DFT results

F incorporated on the O sublattice in parawollastonite (CaSiO3) (P2_1/c) (site 4e at 0.24 0.63 0.01, in the growth that favours it most) was studied in r2SCAN with HSE06 band edges, where its defect formation energy at mid-gap equals 0.40 eV.
A C interstitial in GaAs (in the growth that favours it most) was studied in r2SCAN with HSE06 band edges, where its defect formation energy at mid-gap equals 4.84 eV.
Within r2SCAN with HSE06 band edges, a Zn-on-Ca antisite in ZnCaF4 (I4_1/a) (in the growth that favours it most) (remark: further charges may be stable) is found to have a defect formation energy at mid-gap of 0.67 eV.
Within r2SCAN with HSE06 band edges, an Al vacancy in AlPd2Ti2Sb (I-42d) (in the growth that favours it most) is found to have a defect formation energy at mid-gap of 2.68 eV.
Within r2SCAN with HSE06 band edges, K incorporated on the Ba sublattice in Pt2BaS3 (P4_12_12) (in the growth that favours it most) is found to have a defect formation energy at mid-gap of -0.04 eV.
Within r2SCAN+rVV10 with HSE06 band edges, a C vacancy in C8H4F3N (P2_1/c) (site 4e at 0.28 0.59 0.04, in equilibrium with the phases into which the crystal would decompose) (remark: further charges may be stable) is found to have a defect formation energy at mid-gap of 0.72 eV.
Na on Ca's site in orthorhombic Ca2Si (Pnma) (site 4c at 0.02 0.25 0.18, in the growth that favours it most) was studied in r2SCAN with HSE06 band edges, where its defect formation energy at mid-gap equals 0.52 eV.
Mg on Cu's site in Cu2HgSiTe2S2 (C2) (in the growth that favours it most) was studied in r2SCAN with HSE06 band edges, where its defect formation energy at mid-gap equals 0.83 eV.